Simulation summary

crystal	space group	method	result
wurtzite mercuric telluride	P6_3mc	r2SCAN	unit-cell volume 142.5 Å³; number of atoms in the cell 4; volume per atom 35.63 Å³
NaNbN2	R-3m	r2SCAN	unit-cell volume (hexagonal axes, 12 atoms) 142.7 Å³
Nb2SSe3	P3m1	r2SCAN+D3(BJ)	unit-cell volume (6 atoms) 126.9 Å³
LiTbO2	R-3m	r2SCAN	unit-cell volume (hexagonal axes) 148.9 Å³; number of atoms in the cell 12